1. Zr9O2N4(11-23) [#165]: DFT (r2SCAN) (remark: on (11−23), next to Zr) ΔE‡_diss(H2*, r²SCAN) 0.03 eV, H2 dissociated-state energy with the fragments next to each other (r2SCAN meta-GGA) -2.26 eV, energy of the H2 dissociation transition state with the r2SCAN functional -0.39 eV